Task: estimate the DFT-r2SCAN result for orthorhombic AsC₂Ti₄ (Cmcm, orthorhombic).
Answer: maximum ρλ over the transport axes 37.7 ×10⁻¹⁶ Ω m²

Task: estimate the DFT-r2SCAN result for trigonal CaCu₂Ga₂La (P3̄m1, trigonal).
Answer: maximum ρλ over the transport axes 17.8 ×10⁻¹⁶ Ω m²

Q: What does DFT-r2SCAN give for monoclinic C₃P₃Ta₄Ti₂ (C2/c, monoclinic)?
A: The maximum ρλ over the transport axes is 20.0 ×10⁻¹⁶ Ω m².

Task: estimate the DFT-r2SCAN result for ScHf3Fe8 (R3m).
Answer: maximum ρλ over the transport axes 18.4 ×10⁻¹⁶ Ω m² and spin polarization P of the electric current 8 %

Task: estimate the DFT-r2SCAN result for orthorhombic BaCoPuS₃ (Cmcm, orthorhombic).
Answer: maximum ρλ over the transport axes 856 ×10⁻¹⁶ Ω m² and spin polarization P of the electric current 100 %

Q: What does DFT-r2SCAN give for orthorhombic Bi₂GePd₆ (Immm, orthorhombic)?
A: The maximum ρλ over the transport axes is 25.6 ×10⁻¹⁶ Ω m².

Q: What does DFT-r2SCAN give for tetragonal Co₂CuPd₉ (P4/mmm, tetragonal)?
A: The maximum ρλ over the transport axes is 11.0 ×10⁻¹⁶ Ω m² and the spin polarization P of the electric current is 30 %.

Task: estimate the DFT-r2SCAN result for tetragonal AuSc₂Si₂ (P4/mbm, tetragonal).
Answer: maximum ρλ over the transport axes 18.0 ×10⁻¹⁶ Ω m²

Task: estimate the DFT-r2SCAN result for triclinic In₆Mg₂Sn (P1̄, triclinic).
Answer: maximum ρλ over the transport axes 15.4 ×10⁻¹⁶ Ω m²

Q: What does DFT-r2SCAN give for orthorhombic Ga₂Mg₃Ni₂ (Pbcm, orthorhombic)?
A: The maximum ρλ over the transport axes is 32.0 ×10⁻¹⁶ Ω m².

Q: What does DFT-r2SCAN give for orthorhombic MoNbTaTi (Imm2, orthorhombic)?
A: The maximum ρλ over the transport axes is 12.8 ×10⁻¹⁶ Ω m².

Q: What does DFT-r2SCAN give for tetragonal Ge₃Pt₄Sr₂Zn (P4̄m2, tetragonal)?
A: The maximum ρλ over the transport axes is 22.1 ×10⁻¹⁶ Ω m².